Task: estimate the HSE06 hybrid DFT result for ordered Cd0.25Zn0.5Hg0.25S0.25Te0.75 [Amm2].
Answer: calculated Eg 0.9 eV

Task: estimate the r²SCAN with HSE06 band edges result for a N atom occupying an O lattice site (NO) in zinc orthotitanate [P4322] (position 8d, fractional coordinates 0.02, 0.26, 0.25, growth limit with the lowest E_form for this defect).
Answer: defect formation energy at the valence band maximum (q = +2) 0.59 eV, defect formation energy at the valence band maximum (q = +1) 1.23 eV, defect formation energy at the valence band maximum (q = 0) 2.58 eV and defect formation energy at the valence band maximum (q = -1) 4.17 eV

Q: What does DFT (PBEsol) give for SnCdPb2Te4 [R3m] (ε_[0001] = -1.5%, uniaxial)?
A: The volume per atom is 31 Å3/atom.

Q: What does r2SCAN meta-GGA give for a S atom occupying an O lattice site (SO) (site 4 of 4) in MgO8Cl2 [P21/c] (substitution level 1/32)?
A: The energy of substitution is 2.8 eV.

Q: What does r2SCAN meta-GGA give for MgLi2SiSe3S [P1]?
A: The E_form is -1.2 eV/atom.

Task: estimate the r²SCAN+rVV10 result for CsAsCl4 [P21].
Answer: electron effective mass m* 0.68 m_0

Task: estimate the HSEsol result for a Ga3Fe2(0001) slab [P-3m1] (19.5 Å slab) (remark: doubtful: it includes the strain energy of another functional's geometry).
Answer: specific surface energy 1.8 J/m^2

Task: estimate the HSE06, with r²SCAN's spin-orbit correction result for 2H-MoS2 [P63/mmc].
Answer: calculated absorber band gap in the cell 1.43 eV

Q: What does r2SCAN meta-GGA give for PdBaN [P42/mmc]?
A: The reflectance at 450 nm is 20 %, the reflectance at 550 nm is 19 %, the reflectance at 633 nm is 24 % and the reflectance at 650 nm is 25 %.

Q: What does r2SCAN meta-GGA give for Ru2HfSc [P4/mmm]?
A: The bulk modulus K is 180 GPa.

Q: What does r²SCAN+rVV10 give for La4ReBr5 [C2/m]?
A: The ε2^inter(3 eV) is 6.2 and the ε2^inter(5 eV) is 4.1.

Q: What does r2SCAN meta-GGA give for Ba 3d in TiBa2Si2O8 [P4bm] (reference: barium, in space group 229)?
A: The core-level-to-VBM binding energy difference is 778.03 eV, the core-level shift (CLS) is -2.47 eV, the core-level shift excluding final-state screening is -4.77 eV and the screening contribution to ΔEB is 2.30 eV.

Task: estimate the r2SCAN meta-GGA result for Ti2Bi5O12 [C2/m].
Answer: energy above the convex hull 62 meV/atom, E_coh per atom 4.76 eV/atom, ρ_calc 8.28 g cm⁻³ and energy of formation including the spin-orbit interaction -1.733 eV/atom

Task: estimate the r²SCAN+rVV10 result for a ZrSi2(010)/TlInTe2(110) junction, lattice match 2.
Answer: shortest interatomic distance across the interface 2.86 Å

Measurements on CaNb2O6 (Pbcn) find a formation enthalpy of -2675.2 kJ/mol (298 K).
Q: What does rev-vdW-DF2 give for CaNb2O6 [Pbcn]?
A: The E_form is -3.0 eV/atom.

Q: What does r²SCAN+rVV10 give for C14H13BClF2N3O [P-1]?
A: The effective mass of electrons at an angle of 7° to [011] is 1.3 m_0, the electron effective mass in a direction tilted 6 degrees from the a axis is 11 m_0 and the effective mass of electrons at an angle of 12° to [01−1] is 19 m_0.